Computed values

formula  symmetry  functional  remark  result
WOs2  No. 63  PBE  -  net moment 0.00 μB/formula unit
ScVO2Cl2  Pmm2  r2SCAN+rVV10  other calculations of this phase find no net moment  M_tot per f.u. 2.00 μ_B
ReSeTe  P-6m2  PBE+D3(BJ)  -  total magnetic moment per formula unit 0.30 μB
Cr2Ge  No. 140  r2SCAN  -  total spin moment 0.00 μB per formula unit
CuNbCl6  No. 146  r2SCAN  -  net magnetic moment 0.00 μB/formula unit
LuCuO2  No. 166  r2SCAN+U+rVV10  -  magnetic moment 0.00 μB/formula unit
Sr2GeO4  Pna21  HSE06  -  magnetic moment 0.00 μB per formula unit
FeCoNiSi  F-43m  r2SCAN  -  magnetic moment per formula unit 0.00 μB
Ba3Re2NiO9  P63/mmc  PBE+U  another spin order may be lower  magnetic moment 4.00 μB/formula unit
MnCuSb2  No. 164  r2SCAN  -  total spin moment 0.00 μB per formula unit
CaCuPH  No. 187  r2SCAN  -  magnetic moment per formula unit 0.00 μB
CsLiMg6(BF4)14  No. 147  r2SCAN  -  total magnetic moment 0.00 μB per formula unit
BaCu  No. 194  optB86b-vdW  -  magnetic moment 0.00 μB per formula unit
C8H8N6NiS2  No. 14  r2SCAN+rVV10  -  net magnetic moment 2.0 μB per formula unit
VSn2S2Se4  No. 8  rVV10  another spin order may be lower  net magnetic moment 0.81 μB/formula unit
NbMn2Pd9  No. 123  r2SCAN  -  total magnetic moment 0.00 μB per formula unit
InNbRuS5  No. 6  r2SCAN+rVV10  -  total magnetic moment 0.00 μB per formula unit
Zn2Fe(PO4)2  No. 147  r2SCAN+U  the magnetic order is undecided  magnetic moment 4.00 μB per formula unit
DyNbO4  I41/a  PBE0  4f moments left out  total magnetic moment 0.00 μB per formula unit
TaTiCo10  No. 47  PBEsol  another spin order may be lower  magnetic moment 9.87 μB per formula unit
RbFeTe2  C2/c  r2SCAN  -  magnetic moment per formula unit 0.00 μB
Ni5GeO4(BO3)2  No. 15  r2SCAN+U  -  magnetic moment per formula unit 0.00 μB
Mg3CdSe4  No. 31  r2SCAN  -  net moment 0.00 μB/formula unit
Ba5Sc2Sn2O11F2  I4/mmm  r2SCAN  -  total magnetic moment 0.00 μB per formula unit
Mg3MoO6  No. 148  r2SCAN  -  magnetic moment 0.00 μB per formula unit
InTiAs2  No. 156  HSE03  another spin order may be lower  total magnetic moment per formula unit 1.0 μB
FrMnBi  P4/nmm  HSE06  -  total spin moment 0.00 μB/formula unit
CsSb4F13  No. 82  r2SCAN  -  net moment 0.00 μB/formula unit
LuV30C30H  No. 148  r2SCAN  -  net moment 0.00 μB/formula unit
CsPt2AuTe4  No. 65  PBE  -  total magnetic moment 0.00 μB/formula unit
CaCo2O4  No. 59  r2SCAN+U  -  magnetic moment 0.00 μB/formula unit
InSb3Te6  No. 11  r2SCAN+rVV10  -  total magnetic moment 0.00 μB per formula unit